Simulation summary

* ordered Mg0.5Cd0.5At2 [I-4], 1 + 1 superlattice: HSE formation enthalpy -1.12 eV/atom
* Y6Rh2Al5SnGe4 [Amm2]: rev-vdW-DF2 (remark: doubtful: it includes the strain energy of another functional's geometry) formation enthalpy -0.83 eV/atom
* tetragonal bismuthyl bromide [P4/nmm]: r²SCAN formation enthalpy -1.32 eV/atom [experiment: formation enthalpy -297 kJ/mol]
* Y2HfO5 [Pnma]: r²SCAN formation enthalpy -3.84 eV/atom
* CaCoOsO6 [P312]: r²SCAN+U formation enthalpy -1.69 eV/atom
* W2IrPt [Cmmm]: OFR2 formation enthalpy -0.23 eV/atom
* BaSr2Al4 [Immm]: r²SCAN formation enthalpy -0.23 eV/atom
* SiPF7 [Pmn21]: r²SCAN+rVV10 formation enthalpy -3.00 eV/atom